DFT results

trigonal B₂NP in P3m1, +1% biaxial strain in the (10-10) plane by N12 → lowest zone-center optical phonon frequency (negative if imaginary) 285.3 cm⁻¹
trigonal Ba₂PbS₃ in P3̄m1 by PBEsol → lowest zone-center optical phonon frequency (negative if imaginary) 37.41 cm⁻¹, κ_lat ⊥ c at 300 K 1.214 W m⁻¹ K⁻¹, isotropic average of the lattice thermal conductivity tensor at 300 K in the absence of isotopic disorder 1.135 W m⁻¹ K⁻¹
orthorhombic BaSrMg₄ in Imm2 by PBEsol → lowest zone-center optical phonon frequency (negative if imaginary) 68.47 cm⁻¹, total EPC strength λ 0.358, mean free path of electrons at 300 K 5.641 nm
rhombohedral P in R3̄m, at 4 GPa by PBEsol+D3(BJ) → lowest zone-center optical phonon frequency (negative if imaginary) 99.05 cm⁻¹
monoclinic HgNO₂ in P2₁/c, at 6 GPa by r2SCAN+D3(BJ) → lowest zone-center optical phonon frequency (negative if imaginary) 27.87 cm⁻¹
trigonal Ga₅AlP₆ in P3m1 by PBEsol → lowest zone-center optical phonon frequency (negative if imaginary) 48.25 cm⁻¹, average κL at 300 K 62.07 W m⁻¹ K⁻¹, κ_lat ⊥ c at 300 K 71.02 W m⁻¹ K⁻¹, isotropic average of the lattice thermal conductivity tensor at 300 K in the absence of isotopic disorder 65.17 W m⁻¹ K⁻¹
Zn2Cd3SSe4 in Imm2, +0.75% biaxial strain in the (001) plane by HSE06 → lowest zone-center optical phonon frequency (negative if imaginary) 40.76 cm⁻¹
Mn2N in P63/mmc by PBEsol → lowest zone-center optical phonon frequency (negative if imaginary) 167.6 cm⁻¹
triclinic LiGaGeSeS₃ in P1 by r²SCAN → lowest zone-center optical phonon frequency (negative if imaginary) 86.47 cm⁻¹, one-third of the trace of the high-frequency dielectric tensor 5.081, isotropically averaged refractive index n(λ → ∞) 2.254
monoclinic TlZnInI₂Br₄ in C2 by r²SCAN → lowest zone-center optical phonon frequency (negative if imaginary) 30.14 cm⁻¹, one-third of the trace of the high-frequency dielectric tensor 4.196, isotropically averaged refractive index n(λ → ∞) 2.049
BSe in R-3m, -0.8% biaxial strain in the (0001) plane by r2SCAN+D3(BJ) → lowest zone-center optical phonon frequency (negative if imaginary) 133.2 cm⁻¹, average κL at 300 K 81.56 W m⁻¹ K⁻¹, κ_lat ⊥ c at 300 K 120.4 W m⁻¹ K⁻¹, isotropic average of the lattice thermal conductivity tensor at 300 K in the absence of isotopic disorder 170.3 W m⁻¹ K⁻¹
Cu2ZrTe3 in C2/m, at 4 GPa by MACE-MPA-0 (machine-learned potential) → lowest zone-center optical phonon frequency (negative if imaginary) 41.87 cm⁻¹
tetragonal LaOBr in P4/nmm, at 1.5 GPa by HSE06 → lowest zone-center optical phonon frequency (negative if imaginary) 92.60 cm⁻¹
cubic Li₄HF₃ in Pm3̄m, +1.5% shear strain between [110] and [001] by PBEsol → lowest zone-center optical phonon frequency (negative if imaginary) 233.9 cm⁻¹, one-third of the trace of the high-frequency dielectric tensor 2.364, isotropically averaged refractive index n(λ → ∞) 1.538
tetragonal SrSiAs₂ in I4̄2d by PET-MAD-S 1.6+D3(BJ) (machine-learned potential) → lowest zone-center optical phonon frequency (negative if imaginary) 64.75 cm⁻¹
Hf3TiPd2 in P4mm, -2.4% biaxial strain in the (001) plane by PBEsol → lowest zone-center optical phonon frequency (negative if imaginary) 65.80 cm⁻¹
cubic MnFe₂Ga in Fm3̄m, on the lattice of MnFe2Si by r²SCAN (remark: doubtful) → lowest zone-center optical phonon frequency (negative if imaginary) 205.7 cm⁻¹
ZrRhPdAu in Pmmm, +0.8% uniaxial strain along [010] by PBEsol → lowest zone-center optical phonon frequency (negative if imaginary) 121.6 cm⁻¹
hexagonal Zr₃Pt₂PdZn₃ in P6̄2m by PET-OMAD-S (machine-learned potential) → lowest zone-center optical phonon frequency (negative if imaginary) 97.30 cm⁻¹
rhombohedral Li₂Hg₂PSb in R3m, -0.5% uniaxial strain along [1-100] by PET-MAD-S 1.6 (machine-learned potential) → lowest zone-center optical phonon frequency (negative if imaginary) 22.80 cm⁻¹
orthorhombic K₃RbBr₄ in Cmmm by r2SCAN+D4 → lowest zone-center optical phonon frequency (negative if imaginary) 38.36 cm⁻¹, one-third of the trace of the high-frequency dielectric tensor 2.450, isotropically averaged refractive index n(λ → ∞) 1.565
cubic Hg₃PtSn₈ in Pm3̄m by r²SCAN → lowest zone-center optical phonon frequency (negative if imaginary) 25.85 cm⁻¹
trigonal MgZn₂SeTe₂ in P3m1 by PBEsol → lowest zone-center optical phonon frequency (negative if imaginary) 32.57 cm⁻¹
MgPtPd2 in P4/mmm, -2% biaxial strain in the (001) plane by HSE12s → lowest zone-center optical phonon frequency (negative if imaginary) 127.2 cm⁻¹
monoclinic YInSc₂Ga₂N₆ in Cm, on the lattice of YInSc2Al2N6 by r²SCAN → lowest zone-center optical phonon frequency (negative if imaginary) 99.50 cm⁻¹, one-third of the trace of the high-frequency dielectric tensor 8.245, isotropically averaged refractive index n(λ → ∞) 2.872
monoclinic MoTa₂W₃ in P2/m by MACE-MPA-0 (machine-learned potential) → lowest zone-center optical phonon frequency (negative if imaginary) 103.3 cm⁻¹
tetragonal AgBiF₄ in I4₁/amd, +0.8% biaxial strain in the (001) plane by PBEsol → lowest zone-center optical phonon frequency (negative if imaginary) 43.80 cm⁻¹
monoclinic SrGeNb₂O₈ in C2/m by PBEsol → lowest zone-center optical phonon frequency (negative if imaginary) 62.83 cm⁻¹, one-third of the trace of the high-frequency dielectric tensor 3.593, isotropically averaged refractive index n(λ → ∞) 1.896
B2 NiAl, -2% uniaxial strain along [110] by r²SCAN → lowest zone-center optical phonon frequency (negative if imaginary) 301.4 cm⁻¹
orthorhombic La₂SeO₅ in Aem2 by PBEsol → lowest zone-center optical phonon frequency (negative if imaginary) -57.50 cm⁻¹, one-third of the trace of the high-frequency dielectric tensor 4.077, isotropically averaged refractive index n(λ → ∞) 2.019
tetragonal Cs₂TlVSe₄ in I4̄2m by PBEsol → lowest zone-center optical phonon frequency (negative if imaginary) 31.54 cm⁻¹
rhombohedral LiK₂BiBr₆ in R3̄, on the lattice of LiK2BiCl6 by WC → lowest zone-center optical phonon frequency (negative if imaginary) 11.79 cm⁻¹